Compound	Space group	Case	Functional	Remark	Defect formation energy [eV]
MAX-phase chromium aluminum carbide	-	neutral point defect Va<sub>Al</sub>, Al-rich limit	DFT (r2SCAN)	-	2.7
tetragonal Ba<sub>2</sub>MgAg<sub>7</sub>	P-4m2, no. 115	neutral point defect Mg<sub>Ag</sub> (site 5 of 5), relative to the pure elements, supercell of 30 atoms	DFT (r2SCAN)	-	0.3
tetragonal Ta<sub>5</sub>Ga<sub>3</sub>	I4/mcm, no. 140	neutral point defect Va<sub>Ta</sub>, Wyckoff position 4b (0, 0.5, 0.25), in the Ta-rich limit	DFT (r2SCAN)	-	2.4
Chevrel-phase LaMo<sub>6</sub>Se<sub>8</sub>	-	neutral point defect Va<sub>Mo</sub>, Mo-rich limit	DFT (r2SCAN)	-	2.2
HfZr2TiN4	I-4m2	neutral N vacancy (next to 2 Hf, 1 Ti and 3 Zr), 32-atom cell, from the pure elements	DFT (r2SCAN)	-	3.7
La3SnO2	I4/mmm	neutral C interstitial, 30-atom cell, from the pure elements	PET-OMat-S (machine-learned potential)	-	1.5
cubic TiFeRuGe	F-43m, no. 216	neutral point defect Va<sub>Ru</sub>, Ru-rich limit	DFT (r2SCAN)	-	0.8
La3PdAl3Si2	P31m	neutral N interstitial, 27-atom cell, from the pure elements	optB86b-vdW	doubtful: it includes the strain energy of another functional's geometry	-1.8
orthorhombic Ca<sub>2</sub>SnS<sub>4</sub>	Ama2, no. 40	neutral point defect S<sub>i</sub>, relative to the pure elements, supercell of 28 atoms	r2SCAN+rVV10	-	0.7
TaNb6MoC4	P3m1	neutral Mo vacancy, 48-atom cell, from the pure elements	hybrid DFT (HSE06)	doubtful: it includes the strain energy of another functional's geometry	4.5
hexagonal ZrTiCSe	P-6m2, no. 187	neutral point defect N<sub>i</sub>, relative to the pure elements, supercell of 32 atoms	PET-OMat-S (machine-learned potential)	-	1.3
trigonal LiCaNiF<sub>6</sub>	P-31c, no. 163	neutral point defect Va<sub>F</sub>, F-rich limit	r2SCAN+U	-	2.0
cubic MnCu<sub>3</sub>	Pm-3m, no. 221	neutral point defect Va<sub>Mn</sub>, Mn-rich limit	DFT (r2SCAN)	-	1.4
SrV3O7	Pmmn	neutral V vacancy, site 2b at 0.25 0.75 0.41, V-rich	r2SCAN+U	-	6.4
FeNi2S4	I41/amd	neutral Ni-on-S antisite, 28-atom cell, from the pure elements	PET-OMat-S (machine-learned potential)	-	2.6
trigonal HfZr<sub>2</sub>PtTe<sub>8</sub>	P3m1, no. 156	neutral point defect Va<sub>Zr</sub> (site 1 of 2), relative to the pure elements, supercell of 36 atoms	r2SCAN+D3(BJ)	-	5.1
Ca5InSi2	Fmmm	neutral Ca vacancy (7-fold site), 32-atom cell, from the pure elements	DFT (PBEsol)	-	2.4
NaBiS2	R-3m	neutral Bi vacancy, Bi-rich	r2SCAN+rVV10	-	4.0
tetragonal Y<sub>2</sub>PdGa<sub>7</sub>	P4mm, no. 99	neutral point defect Va<sub>Ga</sub> (site 5 of 5), relative to the pure elements, supercell of 30 atoms	hybrid DFT (HSE06)	doubtful: it includes the strain energy of another functional's geometry	-0.1
monoclinic Al<sub>5</sub>N<sub>4</sub>As	Cm, no. 8	neutral point defect Va<sub>N</sub> (site 1 of 2), relative to the pure elements, supercell of 30 atoms	mBEEF	doubtful: it includes the strain energy of another functional's geometry	4.4
monoclinic ordered Ge<sub>0.875</sub>Si<sub>0.125</sub>	Pm, no. 6	neutral point defect Va<sub>Si</sub> (site 1 of 2), 32-atom simulation cell, Si-rich chemical potentials	DFT (PBEsol)	doubtful	2.0
orthorhombic V<sub>12</sub>RuGe<sub>3</sub>	Pmmm, no. 47	neutral vanadium antisite on the Ge site (site 1 of 2), relative to the pure elements, supercell of 32 atoms	DFT (PBEsol)	-	1.4
MoPt2-type WPt<sub>2</sub>	-	neutral point defect Va<sub>W</sub>, W-rich limit	DFT (r2SCAN)	-	2.1
orthorhombic Y<sub>2</sub>Cu<sub>2</sub>O<sub>5</sub>	Pnma, no. 62	neutral point defect Va<sub>Cu</sub>, Wyckoff position 4c at (0.41, 0.25, 0.88), Cu-rich limit	DFT (r2SCAN)	-	2.7